{"formula": "Ru3O8 (ruthenium oxide)", "sg": "R3", "xc": "r²SCAN", "unit cell volume (hexagonal axes, 33 atoms) [Å³]": 358.1, "volume per atom [Å³]": 10.85}
{"formula": "In", "sg": "R-3m", "xc": "DFT-LDA", "volume of the unit cell (hexagonal axes) [Å³]": 75.32, "number of atoms in the cell": 3}
{"formula": "NbMo2Mn6Si3 (niobium molybdenum manganese silicide)", "sg": "C2/m", "xc": "r²SCAN", "unit cell volume [Å³]": 289.0, "number of formula units Z": 2}
{"formula": "BaSb3 (barium antimonide)", "sg": "C2/m", "xc": "optB86b-vdW", "unit cell volume [Å³]": 548.6, "number of atoms in the cell": 16}
{"formula": "Mg5SeTe4", "sg": "I-4m2", "xc": "r²SCAN", "volume of the unit cell (20 atoms) [Å³]": 643.1, "volume per atom [Å³]": 32.16}
{"formula": "SrCd2", "sg": "Imma", "xc": "WC", "unit-cell volume [Å³]": 332.6, "number of atoms in the cell": 12, "volume per atom [Å³]": 27.72}
{"formula": "Hf3TaS2Te3Se3", "sg": "Pm", "xc": "DFT-LDA", "unit cell volume [Å³]": 286.9, "number of formula units Z": 1}
{"formula": "LaSc3O6 (lanthanum scandium oxide)", "sg": "R-3", "xc": "r²SCAN", "conventional cell volume (hexagonal axes) [Å³]": 421.4, "number of formula units Z": 3, "volume per atom [Å³]": 14.05}
{"formula": "La4Sn2O (lanthanum tin oxide)", "sg": "I4/mmm", "xc": "GGA-PBEsol", "cell volume (14 atoms) [Å³]": 399.9}
{"formula": "Sr2PbS3 (strontium lead sulfide)", "sg": "C2/c", "xc": "SevenNet-l3i5 (machine-learned potential)", "volume of the conventional unit cell (Z = 4) [Å³]": 664.3, "volume per atom [Å³]": 27.68}
{"formula": "HfCu3SeS3", "sg": "R3m", "xc": "HSE", "conventional cell volume (hexagonal axes, Z = 3) [Å³]": 545.9}
{"formula": "Cs2RbTlPd2S4", "sg": "Cm", "xc": "HSE", "unit cell volume [Å³]": 571.7, "number of atoms in the cell": 20}
{"formula": "LiCuSbO4", "sg": "C2/c", "xc": "r2SCAN+D4", "cell volume [Å³]": 317.8, "number of formula units Z": 4, "volume per atom [Å³]": 11.35}
{"formula": "Y2Ge5 (yttrium germanide)", "sg": "Pmmn", "xc": "r²SCAN", "cell volume V [Å³]": 294.3, "number of atoms in the cell": 14, "volume per atom [Å³]": 21.02}
{"formula": "eta-AuSn4", "sg": "Ccce", "xc": "r2SCANh", "volume of the unit cell (Z = 4) [Å³]": 506.4, "volume per atom [Å³]": 25.32}
{"formula": "TlInClBr", "sg": "P4mm", "xc": "PET-OMat-S (machine-learned potential)", "cell volume V [Å³]": 126.6, "number of atoms in the cell": 4}